Simulation summary

| formula | space group | method | result |
|---|---|---|---|
| orthorhombic Ir5Sr2Si4 | Fmmm, No. 69 | DFT (r2SCAN) | minimum iridium–silicon bond distance d_min 2.38 Å; minimum strontium–silicon bond distance d_min 3.29 Å |
| monoclinic Mo3WVNb | P2_1/m, No. 11 | DFT (r2SCAN) | closest Mo–Mo contact distance 2.65 Å; minimum vanadium–molybdenum bond distance d_min 2.67 Å; closest W–W contact distance 2.70 Å; minimum niobium–tungsten bond distance d_min 2.74 Å |
| tetragonal Ta2Eu3N6 | I4/mmm, No. 139 | DFT (r2SCAN) | minimum tantalum–nitrogen bond distance d_min 1.90 Å; minimum europium–nitrogen bond distance d_min 2.41 Å |
| monoclinic C10H18N2O5 | P2_1, No. 4 | r²SCAN+rVV10 | minimum hydrogen–nitrogen bond distance d_min 1.02 Å; minimum hydrogen–oxygen bond distance d_min 1.02 Å; minimum carbon–hydrogen bond distance d_min 1.09 Å; minimum carbon–oxygen bond distance d_min 1.22 Å |
| K2Zn2O3 | P21/c | DFT (r2SCAN) | minimum zinc–oxygen bond distance d_min 1.93 Å; minimum potassium–oxygen bond distance d_min 2.59 Å |
| tetragonal Au3AgLa2Si4 | P-4m2, No. 115 | DFT (r2SCAN) | minimum gold–silicon bond distance d_min 2.49 Å; minimum silver–silicon bond distance d_min 2.60 Å; minimum lanthanum–silicon bond distance d_min 3.34 Å |
| orthorhombic W10Si3B3 | Fmm2, No. 42 | DFT (r2SCAN) | closest B–B contact distance 2.14 Å; minimum silicon–boron bond distance d_min 2.28 Å; minimum tungsten–boron bond distance d_min 2.33 Å; minimum tungsten–silicon bond distance d_min 2.46 Å |
| tetragonal Ag2BaSbAs | P4/nmm, No. 129 | r²SCAN+rVV10 | minimum silver–arsenic bond distance d_min 2.67 Å; minimum silver–antimony bond distance d_min 2.77 Å; minimum barium–arsenic bond distance d_min 3.52 Å |
| triclinic Mo4U2K6O21 | P-1, No. 2 | DFT (r2SCAN) | minimum molybdenum–oxygen bond distance d_min 1.73 Å; minimum uranium–oxygen bond distance d_min 1.82 Å; minimum potassium–oxygen bond distance d_min 2.59 Å |
| tetragonal NiFe4 | I4/m, No. 87 | DFT (r2SCAN) | closest Fe–Fe contact distance 2.47 Å; minimum iron–nickel bond distance d_min 2.47 Å |
| orthorhombic Au2Cs8S3 | Cmmm, No. 65 | r²SCAN+rVV10 | minimum cesium–sulfur bond distance d_min 3.34 Å; minimum cesium–gold bond distance d_min 3.54 Å |
| tetragonal Ga6Tb | P4/nbm, No. 125 | DFT (r2SCAN) | closest Ga–Ga contact distance 2.42 Å; minimum terbium–gallium bond distance d_min 3.06 Å |